With HSE06, we obtain for ordered SrS0.25Te0.5Se0.25 [Cmmm] a volume of the conventional unit cell (16 atoms) of 536.8 Å³.

Calculations on GaSb with r2SCAN+D4 yield a volume of the conventional unit cell of 227.9 Å³ and a number of formula units Z of 4.

Calculations on U2NpN6 [C2/m] with r²SCAN yield a volume of the conventional unit cell of 219.2 Å³ and a number of atoms in the cell of 18.

With LDA, we obtain for In4Al2B2Sb7As [Amm2] a volume of the conventional unit cell (32 atoms) of 854.1 Å³ and a volume per atom of 26.69 Å³.

With LDA, we obtain for CaLaAuSi3 [Amm2] a volume of the conventional unit cell (24 atoms) of 502.4 Å³.

With AM05, we obtain for BaSe [R3m] a volume of the conventional unit cell (hexagonal axes, 12 atoms) of 425.9 Å³.

With r²SCAN, we obtain for NbTaCo3Ir [R3m] a volume of the conventional unit cell (hexagonal axes, Z = 3) of 247.2 Å³.

With rVV10, we obtain for α′-Ag3In [Pm-3m] a volume of the conventional unit cell (4 atoms) of 77.59 Å³ and a volume per atom of 19.40 Å³.

Calculations on cubic PbTiO3 with PBE+U yield a volume of the conventional unit cell of 63.21 Å³ and a number of atoms in the cell of 5.

Calculations on Pb2CdSe2Te [Immm] with MACE-MPA-0 (machine-learned potential) yield a volume of the conventional unit cell of 355.7 Å³, a number of formula units Z of 2 and a volume per atom of 29.65 Å³.

With PBEsol, we obtain for WCoB [Pnma] a volume of the conventional unit cell of 120.1 Å³ and a number of formula units Z of 4.

Calculations on CdHgO2 [P4/nmm] with LDA yield a volume of the conventional unit cell of 106.1 Å³ and a number of formula units Z of 2.